Computed values

1. CrOCl (chromium(III) oxychloride) (Pmmn, orthorhombic): revTPSS (remark: it relaxed far from the starting structure; in its own antiferromagnetic order) total magnetic moment per formula unit 0.00 μB